r2SCAN meta-GGA predicts that In9Cu2Ca3 (Immm, orthorhombic) has an imaginary part of the dielectric constant due to interband transitions at 0.5 eV of 51, an imaginary part of the dielectric constant due to interband transitions at 0.75 eV of 63, an imaginary part of the dielectric constant due to interband transitions at 1 eV of 47, an imaginary part of the dielectric constant due to interband transitions at 1.25 eV of 37, an imaginary part of the dielectric constant due to interband transitions at 1.5 eV of 32 and an imaginary part of the dielectric constant due to interband transitions at 2 eV of 25.
r2SCAN meta-GGA gives Hf2Se3 (C2/m, monoclinic) an imaginary part of the dielectric constant due to interband transitions at 3 eV of 5.2 and an imaginary part of the dielectric constant due to interband transitions at 5 eV of 9.1.
r2SCAN meta-GGA gives ZnIr5Sc2B2 (P4/mbm, tetragonal) an imaginary part of the dielectric constant due to interband transitions at 3 eV of 16 and an imaginary part of the dielectric constant due to interband transitions at 5 eV of 13.
r2SCAN meta-GGA predicts that Zn4Pt4Mg5 (I4/m, tetragonal) has an imaginary part of the dielectric constant due to interband transitions at 3 eV of 8.8 and an imaginary part of the dielectric constant due to interband transitions at 5 eV of 4.8.